Computed values

According to r2SCAN+rVV10, monoclinic Cs3TlPu2Cl9 [C2/m] has a unit cell volume (30 atoms) of 1078 Å³ and a volume per atom of 35.95 Å³. According to r2SCAN, tetragonal Lu3Mg2AlTi2O12 [I41/acd] has a unit cell volume of 1834 Å³ and a number of formula units Z of 8. At the PET-MAD-S 1.6 (machine-learned potential) level, rhombohedral Sr2CuO2I [R-3m] shows a cell volume (hexagonal axes) of 429.6 Å³ and a number of atoms in the cell of 18. According to PBE, hexagonal Ho5CoPb3 [P63/mcm] has a unit cell volume of 481.3 Å³ and a number of formula units Z of 2. At the PBEsol level, LaAuO [P4/nmm] shows a cell volume (6 atoms) of 119.4 Å³. According to PBEsol, Nb3Cr [Fm-3m] has a cell volume V (16 atoms) of 253.7 Å³. According to LDA, tetragonal ZnInAlSe4 [I-4] has a cell volume V (14 atoms) of 343.2 Å³ and a volume per atom of 24.51 Å³. According to PBEsol, hexagonal TaNbP2 [P-6] has a unit cell volume (12 atoms) of 211.6 Å³ and a volume per atom of 17.63 Å³.